r²SCAN predicts that CoTi [P4/mmm] (on the lattice of CoMn) has a mean distance to the nearest neighbour of 2.539 Å and a mean distance from the Ti site to its 12 nearest neighbours of 2.587 Å. HSE gives rock-salt YN (+1.5% uniaxial strain along [001], other dimensions held) a mean distance to the nearest neighbour of 2.441 Å, a shortest distance from N to its first shell of neighbours of 2.441 Å and a longest distance from N to its first shell of neighbours of 2.477 Å. r²SCAN predicts that the (101) surface of Ti4CoSn [P4/mcc] (8.0 Å film) has a mean distance to the nearest neighbour of 2.450 Å, a distance between the film's outermost nuclei of 7.127 Å and a shortest distance between two atoms of 2.323 Å. HSE gives BaMnSb2O8 [C2/m] (on the lattice of BaMnAs2O8) a mean distance to the nearest neighbour of 1.923 Å and a mean distance from the Sb site to its 4 nearest neighbours of 1.878 Å.